Crystal, Symmetry, Functional, Result
Hf3Si3N8, R3, PET-OMAD-S (machine-learned potential), "unit cell volume (hexagonal axes, 42 atoms) 485.6 Å³"
Pd2Tl3, P-3m1, optB88-vdW, unit cell volume (5 atoms) 117.6 Å³
Pt4Co, I4/mmm, r²SCAN-L, unit cell volume 148.3 Å³; number of formula units Z 2; volume per atom 14.83 Å³
Pt9TaHo2, P4/mmm, DFT (r2SCAN), volume of the conventional unit cell (12 atoms) 197.9 Å³
Mn3Li7N6, P-31m, DFT (r2SCAN), cell volume 129.6 Å³; number of atoms in the cell 16
Ba2Cu3S5, Cmmm, OFR2, unit-cell volume (20 atoms) 463.3 Å³
half-Heusler PdYSb, -, DFT (r2SCAN), volume of the unit cell (12 atoms) 284.5 Å³
AgPdY2, Amm2, SOGGA, cell volume 179.2 Å³; number of formula units Z 2
MgCaRb2F6, Fm-3m, DFT-PBEsol, unit cell volume 608.0 Å³; number of atoms in the cell 40
D022 niobium trialuminide, -, WC, volume of the conventional unit cell (Z = 2) 125.4 Å³
Cr4ZnCoO8, F-43m, DFT-PBEsol, cell volume V 572.1 Å³; number of formula units Z 4; volume per atom 10.22 Å³
GaHgSeTe, P-6m2, PBE+D3, volume of the unit cell 253.6 Å³; number of formula units Z 2